## rhombohedral molybdenum(IV) sulfide, electrons in the conduction band
PBEsol on HSE06 bands with spin–orbit coupling results
remark: The mobility isn't shown to be converged with the carriers' mesh of wavevectors; Its two meshes differ by a factor of 1.5 or more, so the mobility and what follows from it may be far off; The power factor isn't converged with the carriers' mesh of wavevectors
carrier drift mobility (300 K): 200 cm² V⁻¹ s⁻¹
μ$_w$ (300 K): 860 cm² V⁻¹ s⁻¹
diffusivity at 300 K: 5.2 cm²/s
τ$_m$(300 K): 74 fs
conductivity effective mass m*$_c$ at T = 300 K: 0.64 m₀
DOS effective mass including valley degeneracy at 300 K: 2.6 m₀

## chalcopyrite MgSiAs2 [I-42d], electrons
PBEsol on HSE06 bands results
carrier drift mobility (300 K): 530 cm² V⁻¹ s⁻¹
μ$_w$ (300 K): 110 cm² V⁻¹ s⁻¹
diffusivity at 300 K: 14 cm²/s
τ$_m$(300 K): 110 fs
acoustic phonon contribution to resistivity (to the nearest 5%): 15
conductivity effective mass m*$_c$ at T = 300 K: 0.35 m₀